Calculated properties

When GeIn2O2 [P2/m] is calculated with r2SCAN, the unit cell volume (40 atoms) is 778.4 Å³.
We ran r2SCAN on Ni5TaZn4 [P4/mmm] and found that its unit cell volume (10 atoms) is 120.7 Å³.
When Mg2O3Zn [Immm] is calculated with SevenNet-0 (machine-learned potential), the unit cell volume (Z = 2) is 117.6 Å³ and the volume per atom is 9.801 Å³.
We ran LDA on CGeSn2 [P-6m2] and found that its unit cell volume is 87.68 Å³ and its number of atoms in the cell is 4.
When CGeSi2 [P6_3mc] is calculated with LDA, the unit cell volume is 117.3 Å³ and the number of formula units Z is 2.
We ran MACE-MPA-0 (machine-learned potential) on O6Pb2SnTi [Pmm2] and found that its unit cell volume (10 atoms) is 137.3 Å³.
When F6Pb2Zn [I4/mmm] is calculated with HSE06, the unit cell volume is 254.7 Å³ and the number of atoms in the cell is 18.
We ran HSE06 on NTa3Zn [Cmcm] and found that its unit cell volume (Z = 4) is 283.3 Å³ and its volume per atom is 14.17 Å³.
We ran MS-PBEl on Al2C3N6 [R-3c] and found that its unit cell volume (hexagonal axes) is 720.6 Å³, its number of formula units Z is 6 and its volume per atom is 10.92 Å³.
We ran r²SCAN+D4 on AgLuOSe [Pcca] and found that its unit cell volume (16 atoms) is 281.3 Å³ and its volume per atom is 17.58 Å³.
We ran rev-vdW-DF2 on orthorhombic GeS [Pnma] and found that its unit cell volume is 166.5 Å³, its number of formula units Z is 4 and its volume per atom is 20.81 Å³.
When CHfSbTi [P6_3mc] is calculated with HISS+SOC, the unit cell volume is 126.3 Å³ and the number of formula units Z is 2.
We ran r2SCAN on CaGe4Pd6 [P-6m2] and found that its unit cell volume is 180.4 Å³, its number of formula units Z is 1 and its volume per atom is 16.40 Å³.
We ran r2SCAN on CrSiZr [P4/nmm] and found that its unit cell volume (6 atoms) is 99.48 Å³.
When EuS6Ta2 [P2_1/c] is calculated with r2SCAN, the unit cell volume is 825.1 Å³ and the number of atoms in the cell is 36.
When Na2MgSnCl6 [R3] is calculated with PBEsol, the unit cell volume (hexagonal axes, Z = 3) is 743.5 Å³ and the volume per atom is 24.78 Å³.